First-principles data

HSEsol run on monoclinic Cu2 Hg1 Se1 Sn1 Te3 in Cm finished: net magnetic moment = 0.00 μB/atom
r²SCAN run on orthorhombic Ce1 Ge2 Ni1 in Cmcm finished: net magnetic moment = 0.00 μB/atom
r²SCAN+rVV10 run on monoclinic F2 Ru3 S5 in P2_1/c (remark: the magnetic order is undecided) finished: net magnetic moment = 0.10 μB/atom
DFT-LDA run on Fe3B2 in P4/mbm, at 6 GPa finished: net magnetic moment = 0.94 μB/atom
r²SCAN run on rhombohedral Mg1 Mn3 Ni3 Rh1 in R-3m finished: net magnetic moment = 1.75 μB/atom
r²SCAN run on orthorhombic Co4 In9 Zr11 in Cmmm finished: net magnetic moment = 0.00 μB/atom
r²SCAN run on triclinic Cu1 O4 Sr1 in P-1 finished: net magnetic moment = 0.00 μB/atom
r²SCAN run on Sc2GeSe in Cmcm finished: net magnetic moment = 0.00 μB/atom
r²SCAN run on Na3Ca2ZrO6 in C2/m finished: net magnetic moment = 0.08 μB/atom
r²SCAN run on monoclinic Au1 Mn1 Sb2 in Pm finished: net magnetic moment = 0.97 μB/atom
r²SCAN+U run on MnSn2NbO8 in Cmmm finished: net magnetic moment = 0.00 μB/atom
GGA-PBEsol run on monoclinic Co6 Ni1 Pd1 in Pm finished: net magnetic moment = 1.37 μB/atom